First-principles data

CaCsP in P4/nmm, ε_biax = -1% in the (001) plane / PBEsol / lowest optical phonon at the zone centre (negative if imaginary) 50.65 cm⁻¹ / mean electronic relative permittivity 6.030 / long-wavelength refractive index (mean over directions) 2.456 / birefringence (extraordinary less ordinary index) 0.002